First-principles data

r2SCAN+rVV10 run on non-crystalline lead zirconium oxide (Pb₀.₅Zr₀.₅O₁.₅) (remark: a learned potential made the glass) finished: electronic dielectric constant = 4.75, static dielectric constant = 22.2